First-principles data

When Ca2NI (R-3m) is calculated with DFT (PBE), the volume of the unit cell (hexagonal axes, 12 atoms) is 277.1 Å³. When La₃BiO₆ (P2₁/m) is calculated with DFT (r2SCAN), the volume of the unit cell is 324.6 Å³ and the number of formula units Z is 2. We ran DFT (r2SCAN) on Cs₆LaSc(AsO₄)₄ (P2/c) and found that its volume of the unit cell is 1070 Å³ and its number of formula units Z is 2. We ran DFT (PBEsol) on W₄B₃ (Imm2) and found that its volume of the unit cell is 158.6 Å³ and its number of atoms in the cell is 14. When Rb₂PtS₂ (Immm) is calculated with SevenNet-l3i5 (machine-learned potential), the volume of the unit cell is 273.0 Å³ and the number of atoms in the cell is 10. When KNiO₆I (P312) is calculated with LDA+U, the volume of the unit cell is 124.5 Å³, the number of formula units Z is 1 and the volume per atom is 13.84 Å³. When Hf₃CBi (Cmcm) is calculated with DFT (r2SCAN), the volume of the unit cell is 376.2 Å³ and the number of atoms in the cell is 20. We ran DFT (r2SCAN) on Zr₃Pt₂Si₄ (C2/m) and found that its volume of the unit cell is 301.3 Å³ and its number of formula units Z is 2. When ScPb (Cmcm) is calculated with PET-MAD-S 1.6 (machine-learned potential), the volume of the unit cell (8 atoms) is 202.2 Å³ and the volume per atom is 25.27 Å³. When Hf₈Ru₂CoRh (I4/mmm) is calculated with DFT (r2SCAN), the volume of the unit cell is 438.5 Å³, the number of atoms in the cell is 24 and the volume per atom is 18.27 Å³. We ran r²SCAN+rVV10 on NbOCl3 (P-421m) and found that its volume of the unit cell (20 atoms) is 455.8 Å³. When Ba2ZrTiO6 (Fm-3m) is calculated with SevenNet-l3i5+D3(BJ) (machine-learned potential), the volume of the unit cell (40 atoms) is 557.8 Å³ and the volume per atom is 13.94 Å³. We ran LAK on BaAgPO₄ (P4̄2c) and found that its volume of the unit cell (Z = 2) is 280.8 Å³. We ran LAK on LaRuSi3 (I4mm) and found that its volume of the unit cell is 183.5 Å³ and its number of atoms in the cell is 10. When Sc2Se2Te (Cm) is calculated with r²SCAN+rVV10, the volume of the unit cell is 257.8 Å³ and the number of formula units Z is 2. When CoIn₂SnBi (P3m1) is calculated with DFT (r2SCAN), the volume of the unit cell is 123.5 Å³, the number of atoms in the cell is 5 and the volume per atom is 24.69 Å³. We ran DFT (r2SCAN) on Hf₈Ni₉Sn₈ (F4̄3m) and found that its volume of the unit cell is 1815 Å³ and its number of formula units Z is 4. When Y₃LuAl₄ (Im3̄m) is calculated with PET-OMat-S (machine-learned potential), the volume of the unit cell (Z = 2) is 366.8 Å³ and the volume per atom is 22.93 Å³. We ran rev-vdW-DF2 on KSrLa₃Te₁₀ (I4mm) and found that its volume of the unit cell (30 atoms) is 993.0 Å³. When PtPd₂Au (C2/m) is calculated with EAM (force field), the volume of the unit cell (8 atoms) is 122.1 Å³ and the volume per atom is 15.26 Å³. When Pd₆P (I4/mmm) is calculated with DFT (r2SCAN), the volume of the unit cell is 209.3 Å³, the number of formula units Z is 2 and the volume per atom is 14.95 Å³. When Sc4Co3 (R-3m) is calculated with SevenNet-0 (machine-learned potential), the volume of the unit cell (hexagonal axes, 21 atoms) is 362.7 Å³. We ran r²SCAN+U+rVV10 on Ag₂MnCl₄ (Fd3̄m) and found that its volume of the unit cell is 1313 Å³ and its number of atoms in the cell is 56. We ran MS1 on LaHgO6I (P312) and found that its volume of the unit cell (9 atoms) is 136.4 Å³.